Calculated properties

Q: What does PET-OMat-S (machine-learned potential) give for thiospinel CuS₄Ti₂ (space group Fd3̄m, #227)?
A: The volume of the unit cell is 1004 Å³ and the number of formula units Z is 8.

Q: What does MACE-MPA-0 (machine-learned potential) give for Al₃AsP₂ (space group P3m1, #156)?
A: The volume of the unit cell is 129.0 Å³ and the number of formula units Z is 1.

Q: What does PBEsol give for O₃TiY (space group Pm3̄m, #221)?
A: The volume of the unit cell (5 atoms) is 56.70 Å³.

Task: estimate the AM05 result for Nb₃W₅ (space group Im3̄m, #229).
Answer: volume of the unit cell (Z = 2) 259.1 Å³

Q: What does r2SCAN give for N₂NbTi₄ (space group R3̄m, #166)?
A: The volume of the unit cell (hexagonal axes, 21 atoms) is 278.7 Å³ and the volume per atom is 13.27 Å³.

Task: estimate the PBEsol result for CsCl-type AlIr.
Answer: volume of the unit cell 26.72 Å³ and number of formula units Z 1

Q: What does GFN1-xTB (tight binding) give for BN (space group Fm-3m)?
A: The volume of the unit cell (8 atoms) is 43.70 Å³.

Q: What does PET-MAD-S 1.6+D3(BJ) (machine-learned potential) give for In2Sc5N7 (space group C2/m)?
A: The volume of the unit cell is 322.8 Å³ and the number of atoms in the cell is 28.